DFT results

Li2Mg4Hf9N14 (R-3m) | r2SCAN+rVV10 | unit cell volume (hexagonal axes, 87 atoms) 957.0 Å³
Zn3AuCu10Pd2Sb2 (I4/mmm) | DFT-r2SCAN | unit cell volume 503.3 Å³ | number of formula units Z 2
Hg4MgS3Te2 (R3m) | DFT-HSE06 | unit cell volume (hexagonal axes) 875.8 Å³ | number of formula units Z 3
bismuth oxyselenide (Bi2O2Se) (I4/mmm) | AM05 | unit cell volume (10 atoms) 182.9 Å³
W3MoO12 (Pmm2) | DFT-PBE | unit cell volume 230.0 Å³ | number of formula units Z 1
Ga2NP (R3m) | DFT-PBE | unit cell volume (hexagonal axes, 12 atoms) 194.0 Å³ | volume per atom 16.16 Å³
SiSn (Cm) | GFN1-xTB (tight binding) | unit cell volume 649.5 Å³ | number of formula units Z 12 | volume per atom 27.06 Å³
BaLuCuSe3 (Cmcm) | r2SCAN+D3(BJ) | unit cell volume (Z = 4) 591.8 Å³
double perovskite strontium yttrium tantalate | DFT-r2SCAN | unit cell volume (20 atoms) 281.8 Å³
HgZnS2 (Pmc21) | DFT-r2SCAN | unit cell volume 180.7 Å³ | number of formula units Z 2
SnMg3Li2Te2 (P3m1) | DFT-r2SCAN | unit cell volume 218.2 Å³ | number of atoms in the cell 8
BaNi2AsBi (I4mm) | MACE-MPA-0 (machine-learned potential) | unit cell volume (10 atoms) 229.7 Å³